First-principles data

Pd7GeSb2 (space group I4/mmm)
functional: r2SCAN
average net Bader charge per Pd atom: -0.23 e
average net Bader charge per Ge atom: 0.45 e
average net Bader charge per Sb atom: 0.57 e